Sr2MgSe3 (space group P-3m1) (in the unit cell of Sr2MgS3) was studied in HSE06, where its calculated smallest direct gap equals 3.695 eV. Within HSE06 + SOC, electrons in CdIn4As4Se (space group R3m) is found to have a (PF/τ)_max (300 K) of 0.70 ×10¹⁰ W/(m K² s), a (PF/τ)_max (600 K) of 2.0 ×10¹⁰ W/(m K² s) and a (PF/τ)_max (900 K) of 3.7 ×10¹⁰ W/(m K² s). amorphous 33BaO–33SiO2–24.2ZrO2–9.9La2O3 (mol%) was studied in r²SCAN+rVV10 (remark: a learned potential made the glass), where its high-frequency dielectric constant ε∞ equals 3.35 and its ε(0) equals 15.3. SnGeSi4 (space group Imm2) (external pressure of 2 GPa) was studied in r²SCAN, where its lowest ω_opt(Γ) (< 0 if imaginary) equals 79.57 cm^-1, its average κL at 300 K equals 56.51 W/mK and its average lattice thermal conductivity of the isotopically pure crystal at 300 K equals 64.73 W/mK.